DFT results

Formula  Symmetry  Case  Functional  Remark  Result  lab value
WTe2 (tungsten telluride)  No. 160  -  r2SCAN+rVV10  -  distance to the next valence band 1.02 eV  -
SrY2O4  Pnma  -  r²SCAN  -  bulk modulus 121 GPa  -
Zn2In2GaGe  No. 1  +1.6% biaxial strain in the (001) plane, other dimensions held  r²SCAN  -  mean distance to the nearest neighbour 2.712 Å; shortest distance from Ga to its first shell of neighbours 2.696 Å; longest distance from Ga to its first shell of neighbours 2.783 Å  -
BaSc2Si3O10  No. 11  Zr_Sc, in the growth that favours it most  r2SCAN with HSE06 band edges  -  formation energy with Fermi level at valence band top (charge +1) -3.94 eV; formation energy with Fermi level at valence band top (charge 0) 1.49 eV; formation energy with Fermi level at valence band top (charge -1) 7.68 eV  -
LiHgPS4  No. 82  -  PET-MAD-S 1.6+D3(BJ) (machine-learned potential)  -  shear modulus (Hill average) 10.69 GPa; Young's modulus (Hill average) 28.61 GPa; elastic constant C11 37.15 GPa; elastic constant C12 20.35 GPa; elastic constant C13 28.28 GPa; elastic constant C33 42.87 GPa  -
ErHg3  No. 194  (10-10) surface, 2 Hg termination above ErHg  r²SCAN  -  tensile surface stress averaged over directions 1.3 N/m  -
trigonal silicon ditelluride (10-10)/cubic zinc telluride (110)  -  -  r2SCAN+rVV10  -  shortest distance across 2.66 Å; interface dipole -0.177 eV  -
BaBeSiO2F4  No. 2  -  r²SCAN  -  density 3.63 g/cm³; energy above competing phases 40 meV/atom; cohesive energy 5.78 eV/atom  -
bulk 2H-tungsten disulphide  -  migration of the hydrogen interstitial, 1- charge state  HSE  r2SCAN's barrier changed by -0.10 eV from the smaller supercell to the larger, so it may not be converged in the cell's size  migration barrier (within the (0 0 1) plane) 0.50 eV  -
α-silicon nitride  No. 159  Y_Si, site 6c at 0.08 0.51 0  r2SCAN with HSE06 band edges  -  unpaired electrons (charge +3) 0.00; unpaired electrons (charge +2) 1; unpaired electrons (charge 0) 1; unpaired electrons (charge -1) 0.00  -
Rb2AgNiF6  No. 225  -  MS1  doubtful: it includes the strain energy of another functional's geometry  formation energy -2.1 eV/atom  -
MgSnGe2O6  No. 15  -  r²SCAN  -  energy above hull 109 meV/atom; cohesive energy 4.88 eV/atom; density 4.46 g/cm³; formation energy with spin-orbit coupling -1.897 eV/atom  -
MgZn6S6Se  No. 160  +2% biaxial strain in the (0001) plane  r²SCAN  -  hole mass (harmonic mean over directions) 0.486 m_e; energy relative to the unstrained cell 7.146 meV/atom; mean in-plane stress, positive in tension 2.834 GPa  -
CrGeMoO6  No. 102  -  r2SCAN+U  -  electron effective mass 2.70 m_e  -
YPaS4  C2/m  -  r2SCAN+rVV10  -  rms displacement at 298 K (Y, a) 0.148 Å; rms displacement at 298 K (Y, b) 0.085 Å; rms displacement at 298 K (Y, c) 0.088 Å; rms displacement at 298 K (Pa, a) 0.123 Å; rms displacement at 298 K (Pa, b) 0.071 Å; rms displacement at 298 K (Pa, c) 0.085 Å  -
Sr2ZnTiS5  No. 36  V_S, site 4a at 0 0.28 0.04  r2SCAN with HSE06 band edges  further charges may be stable; By its imaginary polar vibration the perfect crystal would distort at 0 K, and these numbers are for the undistorted form  unpaired electrons (charge +2) 0.00; unpaired electrons (charge +1) 1  -
DyCr2Ge2  I4/mmm  -  r²SCAN  -  electrons per atom (filled shells, Ge 4p) 3.1; band centre from the Fermi level (filled shells, Ge 4p) -3.12 eV  -
UFeH6  C2/m  -  r²SCAN  -  volume 7 Å³/atom  -
SrO2 (strontium peroxide)  No. 63  -  HSE  -  density 3.814 g/cm³; mean distance to the nearest neighbour 1.819 Å; lattice constant a 5.140 Å; lattice constant b 8.282 Å; lattice constant c 4.893 Å; shortest distance from Sr to another atom 2.510 Å  SrO2 (I4/mmm): density 4.78 g/cm³
SrCaNF  R3m  Co on Ca's site  r2SCAN with HSE06 band edges  -  unpaired electrons (charge +3) 2; unpaired electrons (charge +2) 3; unpaired electrons (charge +1) 4; unpaired electrons (charge 0) 3; unpaired electrons (charge -1) 2  -
Mg2PdO4  No. 74  at 300 K  r²SCAN  -  lattice thermal conductivity (a) 32 W/(m K); lattice thermal conductivity (b) 54 W/(m K); lattice thermal conductivity (c) 31 W/(m K)  -
Mg2CdZnSe4  No. 115  +2% biaxial strain in the (110) plane, other dimensions held  r²SCAN  -  lowest optical phonon at the zone centre (negative if imaginary) 45.29 cm⁻¹; mean electronic relative permittivity 5.232; long-wavelength refractive index (mean over directions) 2.287  -
K2Li2SSe  No. 99  -  r²SCAN  -  volume 23 Å³/atom  -
TiPd6Cu  No. 123  -  r²SCAN  -  reflectance (450 nm) 66 %; reflectance (550 nm) 69 %; reflectance (633 nm) 66 %; reflectance (650 nm) 65 %  -
P63/mmc YCuO2(10-10) on C2/c SrSiO3(100), fit 2  -  -  r2SCAN+rVV10  -  work of separation 0.719 J/m²; shortest distance across 2.37 Å; interface dipole 1.91 eV  -
Mg2V2O7  P-1  -  derived from HSE06, and from the study of self-trapping (r2SCAN, with the carrier's self-interaction removed), with any spin-orbit correction  -  calculated band gap, with any spin-orbit shift, less the depth of the self-trapped electron's level 2.54 eV  -
CdAu5Al  No. 123  -  r2SCAN+SOC  -  density of states within about 0.2 eV of the Fermi level 0.286 states/eV per atom  -
delafossite cuprous ferrite  -  (01-15) surface, half a layer of Cu termination above O  r2SCAN+U  -  empty surface states below conduction bottom 0.16 eV; tensile surface stress averaged over directions 1.0 N/m  -
Na4TlF5  No. 12  -  r²SCAN  -  formation energy -2.7 eV/atom  -
LiCdF4  No. 2  -  r²SCAN  -  energy above hull 93 meV/atom; cohesive energy 3.25 eV/atom; density 4.56 g/cm³  -
ordered ScHf2.5Zr2.5  No. 12  -  r²SCAN  -  states at Fermi level with spin-orbit coupling 1.40 per eV per atom; cohesive energy with spin-orbit coupling 5.43 eV/atom  -
BiInS  No. 12  conduction-band electrons  r2SCAN+SOC  The undoped crystal's own electrons and holes change the coefficient by 10 μV/K or more up to 10¹⁸ per cm³ at 600 K and up to 10¹⁹ at 900 K, and the second set's often at heavier doping and lower temperature too. Those values hang on the gap, and on giving electrons and holes the same relaxation time. r2SCAN usually makes a gap too narrow. HSE06 gives these bands a gap of 0.41 eV  highest power factor over relaxation time (300 K) 4.0 ×10¹⁰ W/(m K² s); highest power factor over relaxation time (600 K) 17 ×10¹⁰ W/(m K² s); highest power factor over relaxation time (900 K) 35 ×10¹⁰ W/(m K² s)  -